Computed values

Formula	Symmetry	Theory	Result	measured
Cd2GeSe4	I-4, tetragonal	r²SCAN+rVV10	ρ 5.51 g/cm^3; energy relative to the most stable decomposition products -4 meV per atom; atomization energy per atom 3.06 eV/atom	-
La2H5	I41/amd	r²SCAN+rVV10	ρ 5.36 g/cm^3; energy relative to the most stable decomposition products -3 meV per atom; atomization energy per atom 3.61 eV/atom; electronic density of states at the Fermi level N(EF) 0.17 per eV per atom	-
URu2Rh	P4/mmm	DFT (r2SCAN)	ρ 14.40 g/cm^3; energy relative to the most stable decomposition products -18 meV per atom; atomization energy per atom 6.34 eV/atom; electronic density of states at the Fermi level N(EF) 0.69 per eV per atom	-
Na2Mn2Cl3F3	R32	DFT (r2SCAN)	ρ 2.98 g/cm^3; energy relative to the most stable decomposition products 33 meV per atom; atomization energy per atom 3.87 eV/atom	-
O7SeTe2	Pmn21, orthorhombic	r²SCAN+D4	ρ 4.86 g/cm^3; energy relative to the most stable decomposition products 32 meV per atom	density = 4.85 g/cm³ (X-ray diffraction)
MnRb2Te2	Ibam, orthorhombic	r²SCAN+rVV10	ρ 4.12 g/cm^3; energy relative to the most stable decomposition products -34 meV per atom; atomization energy per atom 3.11 eV/atom	-
half-Heusler CdLiP	-	DFT-PBEsol	ρ 4.54 g/cm^3	-
Nb5Rh3	P-4m2	DFT-PBE	ρ 9.65 g/cm^3; energy relative to the most stable decomposition products 37 meV per atom; atomization energy per atom 6.83 eV/atom; electronic density of states at the Fermi level N(EF) 1.19 per eV per atom	-
HgV2O6 (mercury(II) metavanadate)	C2/m, monoclinic	DFT (r2SCAN)	ρ 5.53 g/cm^3; energy relative to the most stable decomposition products -18 meV per atom; atomization energy per atom 5.04 eV/atom	-
K2S5Si2	R3, rhombohedral	r²SCAN+rVV10	ρ 1.93 g/cm^3; atomization energy per atom 4.10 eV/atom	-
Hf2Al4C5	R-3m	DFT-PBE	ρ 6.63 g/cm^3; energy relative to the most stable decomposition products 23 meV per atom; atomization energy per atom 6.37 eV/atom; electronic density of states at the Fermi level N(EF) 0.182 per eV per atom	-
Al2CoCu	Fm-3m, cubic	DFT (r2SCAN)	ρ 6.02 g/cm^3; atomization energy per atom 4.29 eV/atom; electronic density of states at the Fermi level N(EF) 0.38 per eV per atom	-
CsFeF3	Imm2	DFT-PBE	ρ 4.28 g/cm^3; energy relative to the most stable decomposition products 69 meV per atom; atomization energy per atom 4.11 eV/atom	-
Mn3TiO6	P1	r²SCAN+U	ρ 4.67 g/cm^3; energy relative to the most stable decomposition products 96 meV per atom	-
Cr2FO3	Amm2, orthorhombic	r²SCAN+U+rVV10	ρ 4.78 g/cm^3; electronic density of states at the Fermi level N(EF) 0.167 per eV per atom	-
BP (boron phosphide)	P-6m2, hexagonal	DFT (r2SCAN)	ρ 2.00 g/cm^3; atomization energy per atom 4.88 eV/atom	BP (F-43m): cohesive energy = 5.04 eV per atom (heats of formation); BP (sphalerite, F-43m): density = 2.97 g/cm³ (theoretical (X-ray) density)
Be2H2Th	P-3m1, trigonal	DFT (r2SCAN)	ρ 7.37 g/cm^3; atomization energy per atom 3.97 eV/atom; electronic density of states at the Fermi level N(EF) 0.088 per eV per atom	-
CaGaMgP2	R-3m, rhombohedral	r²SCAN+rVV10	ρ 3.08 g/cm^3; energy relative to the most stable decomposition products 48 meV per atom; atomization energy per atom 3.76 eV/atom	-
ZnTeO3 (zinc tellurite)	P21/c, monoclinic	DFT (r2SCAN)	ρ 5.42 g/cm^3; energy relative to the most stable decomposition products 10 meV per atom; atomization energy per atom 3.77 eV/atom	ZnTeO3 (Pbca): density = 5.31 g/cm³ (experimental, not X-ray density)
post-perovskite sodium zinc fluoride	-	DFT (r2SCAN)	ρ 4.28 g/cm^3; energy relative to the most stable decomposition products 13 meV per atom; atomization energy per atom 3.79 eV/atom	-
B6HfTaTi	P63/mmc, hexagonal	DFT (r2SCAN)	ρ 9.50 g/cm^3; energy relative to the most stable decomposition products 15 meV per atom; atomization energy per atom 7.21 eV/atom; electronic density of states at the Fermi level N(EF) 0.20 per eV per atom	-
Cs4Na2O	I4/mmm, tetragonal	DFT-PBE	ρ 2.35 g/cm^3; energy relative to the most stable decomposition products 128 meV per atom; atomization energy per atom 1.55 eV/atom	-
BeFO3P	R3, rhombohedral	DFT (r2SCAN)	ρ 1.70 g/cm^3; energy relative to the most stable decomposition products 32 meV per atom; atomization energy per atom 5.48 eV/atom	-
HfLi2O6W	R3, rhombohedral	DFT (r2SCAN)	ρ 7.38 g/cm^3; energy relative to the most stable decomposition products 41 meV per atom; atomization energy per atom 6.25 eV/atom	-